ordered In0.25Al0.75N (Pm, no. 6) ((001) biaxial strain, ε = +3%) was studied in MACE-MPA-0+D3(BJ) (machine-learned potential), where its average volume per atom equals 12.1 Å3/atom.
Within SG4, YAu5Al2 (I4/mmm, no. 139) is found to have an average volume per atom of 17.5 Å3/atom.